Simulation summary

| Formula | Space group | Case | Functional | Remark | Result |
|---|---|---|---|---|---|
| monoclinic SrNiPuO6 | C2/c | - | r2SCAN+U | - | VB1–VB2 splitting in the spin channel of the VBM 0.00 eV |
| rhombohedral Ba4ZnIr3O12 | R-3m | - | r²SCAN | - | maximum sphere-projected spin moment 0.66 μ_B |
| rhombohedral YInSe2 | R-3m | - | r2SCAN + SOC | The undoped crystal's own electrons and holes change the coefficient by 10 μV/K or more up to 10¹⁸ per cm³ at 900 K, and the second set's often at heavier doping and lower temperature too. Those values hang on the gap, and on giving electrons and holes the same relaxation time. r2SCAN usually makes a gap too narrow. HSE06 gives these bands a gap of 1.15 eV | Seebeck coefficient α at 600 K without doping 347 uV/K; Seebeck coefficient α at 900 K without doping 220 uV/K |
| orthorhombic Ti2Zn5Al | Pbam | - | r²SCAN | - | CIE 1976 lightness 74; redness (a*) -2; b* 8; C* 8 |
| Na5Hf2F13 | C2/m | - | r²SCAN | - | density 4.55 g cm⁻³; formation energy with respect to competing phases -14 meV/atom; E_coh 5.08 eV per atom |
| trigonal ZrVN2 | P3m1 | ε_biax = +1% in the (0001) plane | r²SCAN | - | strain component in the direction normal to (0001) -0.847 % |
| tetragonal SrLa2Au3 | P4/mmm | - | r²SCAN | - | formation enthalpy -0.8 eV per atom |
| Pu3Pb | Pm-3m | - | r²SCAN | - | λ_dip (reflectance) 460 nm; R at the reflectance dip 50 % |